* NiPd4Ag2 in Cmmm: r2SCAN V_zz at the Ni nucleus 3.30 ×10²¹ V/m², Ni-site field-gradient asymmetry parameter 0.00, magnitude of e²qQ/h at the Ni site 12.9 MHz, maximum nickel nuclear quadrupole resonance (NQR) frequency 6.46 MHz, V_zz at the Ag nucleus 1.01 ×10²¹ V/m², Ag-site field-gradient asymmetry parameter 0.70
* trigonal ordered HfSe0.5S1.5 in P-3m1, no. 164: r2SCAN+rVV10 V_zz at the Se nucleus 1.27 ×10²¹ V/m², Se-site field-gradient asymmetry parameter 0.00, V_zz at the S nucleus -0.65 ×10²¹ V/m², S-site field-gradient asymmetry parameter 0.65, magnitude of e²qQ/h at the S site 1.09 MHz, maximum sulfur nuclear quadrupole resonance (NQR) frequency 0.580 MHz
* orthorhombic CaY2Al in Immm, no. 71: r2SCAN V_zz at the Ca nucleus 2.50 ×10²¹ V/m², Ca-site field-gradient asymmetry parameter 0.53, magnitude of e²qQ/h at the Ca site 2.46 MHz, maximum calcium nuclear quadrupole resonance (NQR) frequency 0.512 MHz, V_zz at the Y nucleus 9.41 ×10²¹ V/m², Y-site field-gradient asymmetry parameter 0.29
* monoclinic Na2In2ZrS6 in C2/m, no. 12: r2SCAN V_zz at the Na nucleus -0.26 ×10²¹ V/m², Na-site field-gradient asymmetry parameter 0.06, magnitude of e²qQ/h at the Na site 0.661 MHz, maximum sodium nuclear quadrupole resonance (NQR) frequency 0.331 MHz, V_zz at the In nucleus 3.53 ×10²¹ V/m², In-site field-gradient asymmetry parameter 0.20
* tetragonal CaPaV2O8 in I-4m2, no. 119: r2SCAN V_zz at the Ca nucleus 2.30 ×10²¹ V/m², Ca-site field-gradient asymmetry parameter 0.00, magnitude of e²qQ/h at the Ca site 2.27 MHz, maximum calcium nuclear quadrupole resonance (NQR) frequency 0.487 MHz
* tetragonal La2ScPd3Ga4 in P-4m2, no. 115: r2SCAN V_zz at the La nucleus 9.62 ×10²¹ V/m², La-site field-gradient asymmetry parameter 0.77, magnitude of e²qQ/h at the La site 47.9 MHz, maximum lanthanum nuclear quadrupole resonance (NQR) frequency 9.62 MHz, V_zz at the Sc nucleus -0.28 ×10²¹ V/m², Sc-site field-gradient asymmetry parameter 0.00
* tetragonal RhCuZn2 in P4/mmm, no. 123: r2SCAN V_zz at the Rh nucleus 2.54 ×10²¹ V/m², Rh-site field-gradient asymmetry parameter 0.00, V_zz at the Cu nucleus 5.64 ×10²¹ V/m², Cu-site field-gradient asymmetry parameter 0.00, magnitude of e²qQ/h at the Cu site 30.0 MHz, maximum copper nuclear quadrupole resonance (NQR) frequency 15.0 MHz
* Sc2CuGe2 in C2/m: r2SCAN V_zz at the Cu nucleus 1.24 ×10²¹ V/m², Cu-site field-gradient asymmetry parameter 0.53, magnitude of e²qQ/h at the Cu site 6.58 MHz, maximum copper nuclear quadrupole resonance (NQR) frequency 3.44 MHz
* C28H38Cl2Cu2N2P2PtS2 in P-1: r2SCAN+rVV10 V_zz at the N nucleus -7.77 ×10²¹ V/m², N-site field-gradient asymmetry parameter 0.02, magnitude of e²qQ/h at the N site 3.84 MHz, maximum nitrogen nuclear quadrupole resonance (NQR) frequency 2.90 MHz, V_zz at the Cu nucleus -6.21 ×10²¹ V/m², Cu-site field-gradient asymmetry parameter 0.93
* cubic Ti6Co7Al16 in Fm-3m, no. 225: r2SCAN V_zz at the Ti nucleus 4.16 ×10²¹ V/m², Ti-site field-gradient asymmetry parameter 0.00, magnitude of e²qQ/h at the Ti site 24.8 MHz, maximum titanium nuclear quadrupole resonance (NQR) frequency 5.32 MHz
* monoclinic SrCaCo in C2/m, no. 12: r2SCAN+rVV10 V_zz at the Sr nucleus -4.52 ×10²¹ V/m², Sr-site field-gradient asymmetry parameter 0.52, magnitude of e²qQ/h at the Sr site 33.3 MHz, maximum strontium nuclear quadrupole resonance (NQR) frequency 5.43 MHz, V_zz at the Ca nucleus -1.98 ×10²¹ V/m², Ca-site field-gradient asymmetry parameter 0.98
* monoclinic Pb2HgO2Cl2 in C2/m, no. 12: r2SCAN+rVV10 V_zz at the Cl nucleus 1.53 ×10²¹ V/m², Cl-site field-gradient asymmetry parameter 0.27, magnitude of e²qQ/h at the Cl site 3.02 MHz, maximum chlorine nuclear quadrupole resonance (NQR) frequency 1.53 MHz
* rhombohedral Sc2GeTe in R3m, no. 160: r2SCAN V_zz at the Ge nucleus 3.16 ×10²¹ V/m², Ge-site field-gradient asymmetry parameter 0.00, magnitude of e²qQ/h at the Ge site 15.0 MHz, maximum germanium nuclear quadrupole resonance (NQR) frequency 2.49 MHz, V_zz at the Te nucleus 6.08 ×10²¹ V/m², Te-site field-gradient asymmetry parameter 0.00
* Cs2Ce3Br8 in P-1: r2SCAN+U V_zz at the Cs nucleus -8.28 ×10²¹ V/m², Cs-site field-gradient asymmetry parameter 0.47, magnitude of e²qQ/h at the Cs site 0.687 MHz, maximum cesium nuclear quadrupole resonance (NQR) frequency 0.144 MHz
* orthorhombic LiAgS in Fddd, no. 70: r2SCAN V_zz at the S nucleus -6.34 ×10²¹ V/m², S-site field-gradient asymmetry parameter 0.36, magnitude of e²qQ/h at the S site 10.6 MHz, maximum sulfur nuclear quadrupole resonance (NQR) frequency 5.43 MHz
* trigonal GaSnAsO6 in P-31c, no. 163: r2SCAN V_zz at the Ga nucleus 2.34 ×10²¹ V/m², Ga-site field-gradient asymmetry parameter 0.00, magnitude of e²qQ/h at the Ga site 9.68 MHz, maximum gallium nuclear quadrupole resonance (NQR) frequency 4.84 MHz, V_zz at the Sn nucleus -1.79 ×10²¹ V/m², Sn-site field-gradient asymmetry parameter 0.00
* monoclinic CsMo3O9 in C2/m, no. 12: r2SCAN+U V_zz at the Cs nucleus 4.84 ×10²¹ V/m², Cs-site field-gradient asymmetry parameter 0.35, magnitude of e²qQ/h at the Cs site 0.401 MHz, maximum cesium nuclear quadrupole resonance (NQR) frequency 0.085 MHz
* monoclinic Sr3In2Sn4 in C2/m, no. 12: r2SCAN V_zz at the In nucleus 8.36 ×10²¹ V/m², In-site field-gradient asymmetry parameter 0.67, magnitude of e²qQ/h at the In site 156 MHz, maximum indium nuclear quadrupole resonance (NQR) frequency 25.0 MHz
* monoclinic LiPbAcTe3 in P2_1/m, no. 11: r2SCAN+rVV10 V_zz at the Li nucleus 0.029 ×10²¹ V/m², Li-site field-gradient asymmetry parameter 0.65, magnitude of e²qQ/h at the Li site 0.028 MHz, maximum lithium nuclear quadrupole resonance (NQR) frequency 0.015 MHz, V_zz at the Pb nucleus -10.3 ×10²¹ V/m², Pb-site field-gradient asymmetry parameter 0.30
* cubic Cs2KIrF6 in Fm-3m, no. 225: r2SCAN V_zz at the Cs nucleus 0.00 ×10²¹ V/m², V_zz at the K nucleus 0.00 ×10²¹ V/m², V_zz at the Ir nucleus 0.00 ×10²¹ V/m², V_zz at the F nucleus 14.3 ×10²¹ V/m², F-site field-gradient asymmetry parameter 0.00
* rhombohedral V2CS in R-3m, no. 166: r2SCAN V_zz at the V nucleus 0.30 ×10²¹ V/m², V-site field-gradient asymmetry parameter 0.00, magnitude of e²qQ/h at the V site 0.373 MHz, maximum vanadium nuclear quadrupole resonance (NQR) frequency 0.080 MHz, V_zz at the C nucleus 0.28 ×10²¹ V/m², C-site field-gradient asymmetry parameter 0.00
* C12H8MnN2Se3Sn in P-1: r2SCAN+rVV10 V_zz at the Mn nucleus 3.93 ×10²¹ V/m², Mn-site field-gradient asymmetry parameter 0.27, magnitude of e²qQ/h at the Mn site 31.4 MHz, maximum manganese nuclear quadrupole resonance (NQR) frequency 9.28 MHz, V_zz at the Sn nucleus 7.82 ×10²¹ V/m², Sn-site field-gradient asymmetry parameter 0.95
* triclinic Rb2In2(Te4O10)(TeO3)2 in P-1, no. 2: r2SCAN V_zz at the Rb nucleus 3.52 ×10²¹ V/m², Rb-site field-gradient asymmetry parameter 0.96, magnitude of e²qQ/h at the Rb site 11.4 MHz, maximum rubidium nuclear quadrupole resonance (NQR) frequency 6.50 MHz
* orthorhombic Sr2Cu3Zn in Fmmm, no. 69: r2SCAN V_zz at the Zn nucleus 5.63 ×10²¹ V/m², Zn-site field-gradient asymmetry parameter 0.06, magnitude of e²qQ/h at the Zn site 16.6 MHz, maximum zinc nuclear quadrupole resonance (NQR) frequency 4.98 MHz
* tetragonal LaRuSiN in P4/nmm, no. 129: r2SCAN V_zz at the La nucleus -19.6 ×10²¹ V/m², La-site field-gradient asymmetry parameter 0.00, magnitude of e²qQ/h at the La site 97.4 MHz, maximum lanthanum nuclear quadrupole resonance (NQR) frequency 20.9 MHz, V_zz at the Ru nucleus 12.2 ×10²¹ V/m², Ru-site field-gradient asymmetry parameter 0.00
* orthorhombic NbPS in Immm, no. 71: r2SCAN V_zz at the S nucleus -4.68 ×10²¹ V/m², S-site field-gradient asymmetry parameter 0.33, magnitude of e²qQ/h at the S site 7.85 MHz, maximum sulfur nuclear quadrupole resonance (NQR) frequency 3.99 MHz
* monoclinic CuMnFeTe3 in P2_1/m, no. 11: r2SCAN+rVV10 V_zz at the Cu nucleus -1.07 ×10²¹ V/m², Cu-site field-gradient asymmetry parameter 0.76, magnitude of e²qQ/h at the Cu site 5.70 MHz, maximum copper nuclear quadrupole resonance (NQR) frequency 3.11 MHz, V_zz at the Mn nucleus -1.57 ×10²¹ V/m², Mn-site field-gradient asymmetry parameter 0.13
* monoclinic Y2Fe2CP2 in C2/m, no. 12: r2SCAN V_zz at the Y nucleus 3.84 ×10²¹ V/m², Y-site field-gradient asymmetry parameter 0.60, V_zz at the Fe nucleus 1.77 ×10²¹ V/m², Fe-site field-gradient asymmetry parameter 1, V_zz at the C nucleus -2.27 ×10²¹ V/m², C-site field-gradient asymmetry parameter 0.29
* rhombohedral YSc2Pd4Al in R-3m, no. 166: r2SCAN V_zz at the Y nucleus -1.14 ×10²¹ V/m², Y-site field-gradient asymmetry parameter 0.00, V_zz at the Sc nucleus 3.43 ×10²¹ V/m², Sc-site field-gradient asymmetry parameter 0.00, magnitude of e²qQ/h at the Sc site 18.2 MHz, maximum scandium nuclear quadrupole resonance (NQR) frequency 3.90 MHz
* hexagonal YNi6P4 in P-6m2, no. 187: r2SCAN V_zz at the Y nucleus -4.73 ×10²¹ V/m², Y-site field-gradient asymmetry parameter 0.00
* orthorhombic Ba2NpS4 in Pbam, no. 55: r2SCAN+rVV10 V_zz at the Ba nucleus -8.18 ×10²¹ V/m², Ba-site field-gradient asymmetry parameter 0.41, magnitude of e²qQ/h at the Ba site 46.7 MHz, maximum barium nuclear quadrupole resonance (NQR) frequency 24.0 MHz
* orthorhombic MgNiAl3 in Pnma, no. 62: r2SCAN V_zz at the Mg nucleus 0.98 ×10²¹ V/m², Mg-site field-gradient asymmetry parameter 0.04, magnitude of e²qQ/h at the Mg site 4.73 MHz, maximum magnesium nuclear quadrupole resonance (NQR) frequency 1.42 MHz, V_zz at the Ni nucleus 1.44 ×10²¹ V/m², Ni-site field-gradient asymmetry parameter 0.23